Calculated properties

Q: What does r²SCAN give for Ba4Lu3HO7I2 (space group P21)?
A: The unit cell volume is 710.3 Å³ and the number of formula units Z is 2.

Task: estimate the GGA-PBEsol result for Ti3Al5 (space group Pmmm).
Answer: unit cell volume (8 atoms) 125.0 Å³ and volume per atom 15.63 Å³

Task: estimate the revTPSS result for Fe2GaGe (space group Fm-3m).
Answer: unit cell volume (Z = 4) 183.5 Å³ and volume per atom 11.47 Å³

Q: What does r²SCAN give for Mg5S4Se (space group R3m)?
A: The unit cell volume (hexagonal axes) is 701.3 Å³ and the number of formula units Z is 3.

Q: What does r²SCAN give for SrTiNb2O8 (space group C2/m)?
A: The unit cell volume is 375.0 Å³, the number of atoms in the cell is 24 and the volume per atom is 15.62 Å³.

Q: What does r²SCAN give for TiCu2 (space group P6_3/mmc)?
A: The unit cell volume is 161.2 Å³ and the number of atoms in the cell is 12.

Q: What does r2SCAN+rVV10 give for TiSn2O4 (space group P4_2/mbc)?
A: The unit cell volume is 425.0 Å³ and the number of formula units Z is 4.

Q: What does r2SCAN+D3(BJ)-ATM give for CsLiHgF6 (space group P312)?
A: The unit cell volume is 165.7 Å³, the number of formula units Z is 1 and the volume per atom is 18.41 Å³.

Q: What does r²SCAN give for KC3O5N4H (space group P2_1/c)?
A: The unit cell volume is 680.4 Å³, the number of atoms in the cell is 56 and the volume per atom is 12.15 Å³.

Q: What does r²SCAN give for Mo3BN5 (space group Cm)?
A: The unit cell volume (Z = 16) is 1614 Å³ and the volume per atom is 11.21 Å³.

Task: estimate the HSE result for BiIn3S6 (space group P2_1/m).
Answer: unit cell volume (Z = 2) 553.6 Å³

Task: estimate the GFN1-xTB (tight binding) result for Al2PAs (space group P3m1).
Answer: unit cell volume (4 atoms) 85.77 Å³